Computed values

Mn$_{2}$ZnAs$_{2}$ (Ibam) by r²SCAN => total magnetic moment 0.00 μB/formula unit
calcium monocarbide (C2/c) by r²SCAN => total magnetic moment per formula unit 0.00 μB
CaMn$_{2}$NP (Cmcm) by mBEEF (remark: other calculations of this phase find no net moment) => magnetic moment 3.21 μB per formula unit
Y2CuSb4 (P-4m2) by r2SCAN+rVV10 => magnetic moment per formula unit 0.00 μB
Pd6CuAu (P4/mmm) by r²SCAN => magnetic moment 0.83 μB/formula unit
NaCr3Ni2O8 (Cm) by PBE+U (remark: another spin order may be lower) => magnetic moment 7.0 μB/formula unit
InMn2Rh3 (P4/mmm) by DFT-LDA (remark: another spin order may be lower) => magnetic moment 8.28 μB per formula unit
PbTeSe$_{3}$ (R3c) by r2SCAN+rVV10 => magnetic moment 0.00 μB per formula unit
Yb4Ta6C9 (P2/m) by r²SCAN => net magnetic moment 0.00 μB per formula unit
CoNi$_{3}$W$_{8}$ (Pm-3m) by GGA-PBE (remark: another spin order may be lower) => total spin moment per formula unit 2.45 μB
ScZr$_{2}$C$_{3}$ (P-3m1) by r²SCAN => total spin moment 0.00 μB/formula unit
cesium tetraiodocadmate (I-42m) by r²SCAN => net magnetic moment per formula unit 0.00 μB
CuZn$_{4}$O$_{5}$ (R3m) by GGA-PBE => total magnetic moment 0.00 μB per formula unit
Sc3SbTe2 (C2/c) by r²SCAN => magnetic moment 0.00 μB per formula unit
CaRu3B2 (P6/mmm) by r²SCAN (remark: the magnetic order is undecided) => total spin moment per formula unit 1.71 μB
Ag$_{2}$HgGeTe$_{2}$Se$_{2}$ (C2) by r²SCAN => net magnetic moment per formula unit 0.00 μB